Task: estimate the PET-OMat-S (machine-learned potential) result for Fe₇Ni (space group P4/mmm, No. 123).
Answer: unit-cell volume 92.04 Å³ and number of atoms in the cell 8

Task: estimate the MACE-MPA-0 (machine-learned potential) result for KVSe₂ (space group P6₃/mmc, No. 194).
Answer: cell volume (8 atoms) 186.2 Å³

Task: estimate the DFT-PBEsol result for Pt₃NiSi₄ (space group Pm, No. 6).
Answer: unit cell volume 113.2 Å³ and number of formula units Z 1

Q: What does SevenNet-0 (machine-learned potential) give for KLi₄NbO₅ (space group P1̄, No. 2)?
A: The unit cell volume is 252.9 Å³ and the number of atoms in the cell is 22.

Q: What does MACE-MPA-0+D3(BJ) (machine-learned potential) give for CHf2O6 (space group C2)?
A: The unit cell volume is 235.2 Å³ and the number of formula units Z is 2.

Task: estimate the DFT-r2SCAN result for SnIF (space group P3m1, No. 156).
Answer: volume of the unit cell 77.94 Å³ and number of formula units Z 1

Task: estimate the DFT-r2SCAN result for Nb₇Al₉ (space group P4/mmm, No. 123).
Answer: conventional cell volume 264.2 Å³ and number of formula units Z 1

Task: estimate the SevenNet-0+D3(BJ) (machine-learned potential) result for AlGaPbBr₆ (space group R3, No. 146).
Answer: cell volume V (hexagonal axes) 883.7 Å³, number of atoms in the cell 27 and volume per atom 32.73 Å³